{"formula": "Ba3Ag2AuBi3", "sg": "Cmcm, No. 63", "case": "NM calculation", "xc": "r2SCAN", "formation energy per atom [eV/atom]": -0.84}